Calculated properties

Within r²SCAN, KZn(CO3)F in P-6c2 is found to have a largest longitudinal e of 0.10 C/m², a largest longitudinal d of 1.8 pC/N, a largest shear d of 3.5 pC/N, a size of hydrostatic d of 0.0 pC/N, a largest longitudinal g of 30.5 mV m/N and a largest thickness coupling k2 of 0.2 %. GeO$_{2}$ in C2, no. 5 was studied in r²SCAN, where its largest longitudinal e equals 0.15 C/m², its largest longitudinal d equals 3.4 pC/N, its largest shear d equals 11.6 pC/N, its size of hydrostatic d equals 0.3 pC/N, its largest longitudinal g equals 75.0 mV m/N and its largest thickness coupling k2 equals 0.9 %. Within r2SCAN+rVV10 and PBEsol+U, MnTe$_{2}$Zn in P$\bar{4}$m2, no. 115 is found to have a largest longitudinal e of 0.04 C/m², a largest longitudinal d of 0.9 pC/N, a largest shear d of 3.2 pC/N, a size of hydrostatic d of 0.0 pC/N, a largest longitudinal g of 9.8 mV m/N and a largest thickness coupling k2 of 0.0 %. Within r2SCAN+rVV10 and r2SCAN, O$_{6}$SSb$_{2}$ in P2$_{1}$2$_{1}$2, no. 18 is found to have a largest longitudinal e of 0.19 C/m², a largest longitudinal d of 4.0 pC/N, a largest shear d of 16.8 pC/N, a size of hydrostatic d of 0.0 pC/N, a largest longitudinal g of 33.9 mV m/N and a largest thickness coupling k2 of 0.7 %.